{"compound": "Ge1 O14 Si3 Y4", "space_group": "P2_1", "method": "HSE06", "average distance from Ge to its 4 nearest neighbors [angstrom]": 1.748, "average distance from Si to its 4 nearest neighbors [angstrom]": 1.638}